First-principles data

crystal & functional & remark & result \\
\hline
Si₀.₈₆₃C₀.₁₃₇:H glass (27 at.% H, density 2.323 g/cm³) & r2SCAN+rVV10 & a learned potential made the glass & Young's modulus E 108.823 GPa; average coordination number 4.026; average bond length d_avg 2.260 Å; formation energy E_f 0.198 eV/atom; pressure (−Tr(σ)/3) 5.249 GPa \\
amorphous Si71N23C6 at 2.488 g/cm³ & r2SCAN+rVV10 & a learned potential made the glass & Young's modulus E 148.681 GPa; average bond length d_avg 2.093 Å; formation energy E_f -0.194 eV/atom; pressure (−Tr(σ)/3) -3.078 GPa \\
amorphous Si0.85O0.09H0.06 (mass density 2.171 g cm⁻³) & r2SCAN+rVV10 & a learned potential made the glass & Young's modulus E 96.452 GPa; average bond length d_avg 2.297 Å; formation energy E_f -0.119 eV/atom; pressure (−Tr(σ)/3) -1.409 GPa \\
amorphous SiNH (atomic ratio Si:N:H = 46:19:35, mass density 1.956 g cm⁻³) & r2SCAN+rVV10 & a learned potential made the glass & Young's modulus E 64.729 GPa; average bond length d_avg 2.028 Å; formation energy E_f -0.246 eV/atom; pressure (−Tr(σ)/3) 0.203 GPa \\